Simulation summary

Task: estimate the HSE06 hybrid DFT result for Bi2Ru (C2/m, monoclinic).
Answer: conventional cell volume (12 atoms) 303.8 Å³

Task: estimate the r2SCAN+rVV10 result for ZnGeN2 (P-6m2).
Answer: conventional cell volume (Z = 1) 50.64 Å³

Task: estimate the r2SCAN meta-GGA result for SnHgCu2SeTe3 (Cm, monoclinic).
Answer: conventional cell volume 461.0 Å³ and number of formula units Z 2

Q: What does PET-OMat-S (machine-learned potential) give for In4Cu4Pb3Mg3 (C2/m, monoclinic)?
A: The conventional cell volume is 614.5 Å³, the number of atoms in the cell is 28 and the volume per atom is 21.95 Å³.

Task: estimate the DFT (PBEsol) result for Sn3Ge6Si (R3m).
Answer: conventional cell volume (hexagonal axes) 779.1 Å³ and number of formula units Z 3

Task: estimate the PBE+D3(BJ) result for AlB3N4 (P-6m2, hexagonal).
Answer: conventional cell volume 82.61 Å³ and number of formula units Z 1

Task: estimate the MACE-MPA-0 (machine-learned potential) result for Ba2LaO3 (C2/m).
Answer: conventional cell volume (12 atoms) 247.0 Å³

Q: What does DFT (PBEsol) give for 2H-ZnS?
A: The conventional cell volume (Z = 2) is 76.88 Å³.

Q: What does r2SCAN meta-GGA give for RhSc3O (Cmcm, orthorhombic)?
A: The conventional cell volume (Z = 4) is 321.4 Å³.

Task: estimate the r2SCAN meta-GGA result for Be3Pt2Ir3 (P4/mmm, tetragonal).
Answer: conventional cell volume 95.12 Å³ and number of formula units Z 1

Task: estimate the PET-OMat-S (machine-learned potential) result for Zn2MgO3 (Cmc2_1, orthorhombic).
Answer: conventional cell volume 296.3 Å³ and number of formula units Z 4

Task: estimate the r2SCAN+rVV10 result for BaNa2Sb2 (I4/mmm, tetragonal).
Answer: conventional cell volume 323.6 Å³, number of atoms in the cell 10 and volume per atom 32.36 Å³

Q: What does r2SCAN meta-GGA give for RhErO3 (Pnma, orthorhombic)?
A: The conventional cell volume (Z = 4) is 222.8 Å³.

Q: What does r2SCAN meta-GGA give for Hf4SiBi2 (I4/mcm)?
A: The conventional cell volume is 626.1 Å³ and the number of atoms in the cell is 28.

Task: estimate the DFT (PBEsol) result for Al6Cu2AgPt (Cm, monoclinic).
Answer: conventional cell volume 312.8 Å³ and number of atoms in the cell 20

Q: What does HSEsol give for ordered Hg0.75Cd0.25O (P-43m, cubic)?
A: The conventional cell volume is 134.1 Å³ and the number of atoms in the cell is 8.